First-principles data

Within r²SCAN, ScCu4ZnGa2 in R-3m is found to have an E_hull of 92 meV atom⁻¹, a cohesive energy per atom of 3.55 eV per atom, an electronic density of states at the Fermi level N(EF) of 0.43 per eV per atom, a γ_bare of 8.08 mJ/(mol K²) and a density of 7.45 g cm⁻³.
In3Sc5Ca in P63/mcm, no. 193 was studied in r²SCAN, where its E_hull equals 37 meV atom⁻¹, its cohesive energy per atom equals 3.71 eV per atom, its electronic density of states at the Fermi level N(EF) equals 0.67 per eV per atom, its γ_bare equals 14.22 mJ/(mol K²) and its density equals 4.67 g cm⁻³.